## S7SeSn3V (P3m1)
PBE+D3(BJ) results
cell volume (12 atoms): 260.1 Å³

## O14Sn5Ti5 (P1)
r²SCAN+U+rVV10 results
cell volume (Z = 1): 326.6 Å³
volume per atom: 13.61 Å³

## FeSi3U4 (I4/mcm)
DFT-r2SCAN results
cell volume (Z = 4): 595.8 Å³

## Mg5Sr (P6/mmm)
rev-vdW-DF2 results
cell volume: 169.5 Å³
number of formula units Z: 1
volume per atom: 28.26 Å³